Computed values

DFT-r2SCAN gives intermetallic PrNiZn (space group P-62m, hexagonal) a (ρλ)_max (worst transport axis) of 21.7 ×10⁻¹⁶ Ω m². DFT-r2SCAN predicts that zirconium tin phosphide (Zr2SnP) (space group R3m, rhombohedral) has a number of 4d electrons per zirconium atom in filled states of 3.2, a band center ε_4d − E_F of occupied Zr states of -2.64 eV, a number of 5s electrons per tin atom in filled states of 1.4, a band center ε_5s − E_F of occupied Sn states of -7.56 eV, a number of 5p electrons per tin atom in filled states of 2.8 and a band center ε_5p − E_F of occupied Sn states of -2.58 eV. r2SCAN+rVV10 gives Sr4SbS2 (space group Cmcm, orthorhombic) a minimum strontium–sulfur bond distance d_min of 2.91 angstrom and a minimum strontium–antimony bond distance d_min of 3.29 angstrom. DFT-r2SCAN predicts that intermetallic Ca2LaNi4Al2 (space group C2/m, monoclinic) has an elastic constant C11 of 95.4 GPa, an elastic constant C12 of 46.4 GPa, an elastic constant C13 of 51.1 GPa, an elastic constant C22 of 128 GPa, an elastic constant C23 of 55.5 GPa and an elastic constant C33 of 107 GPa. DFT-r2SCAN gives intermetallic TiZnGaAl (space group Pmmm, orthorhombic) a size of the Zn NMR quadrupolar coupling C_Q of 12.8 MHz, a highest pure quadrupole resonance frequency of zinc of 3.67 MHz, an electric field gradient V_zz at Ga of 7.06 ×10²¹ V/m², a η of the EFG at Ga of 0.06, a size of the Ga NMR quadrupolar coupling C_Q of 29.2 MHz and a highest pure quadrupole resonance frequency of gallium of 14.6 MHz. r2SCAN+rVV10 predicts that CrPS4 (space group P-1, triclinic) (600 K) has a third- to second-order force ratio F_3/F_2 in percent at classical thermal displacements of 22, a 100 × τ_4ph⁻¹/τ_total⁻¹ for heat-carrying modes of 17 and a percentage of κ_lat carried by phonon coherences of 5. HSE06+SOC predicts that ZnSe/Hg0.375Zn0.625S on GaAs(001) has a conduction band discontinuity ΔE_c (positive if higher in Hg0.375Zn0.625S) of -0.770 eV, a valence band discontinuity ΔE_v (positive if higher in ZnSe) of 0.284 eV, a calculated bandgap of ZnSe of 2.32 eV and a calculated bandgap of Hg0.375Zn0.625S of 1.83 eV. r2SCAN+U shifted to the HSE06 gap gives Li5Mn6O12 (space group P1) a direct absorption edge (α = 1 μm⁻¹) of 3.03 eV, a calculated absorption edge offset above E_g of 0.33 eV, a direct absorption edge (α = 10 μm⁻¹) of 4.50 eV, a direct optical absorption coefficient α at λ = 589 nm of 0.00 per μm and an ideal solar cell efficiency for a 0.5 μm thick absorber with direct absorption only of 4.0 %.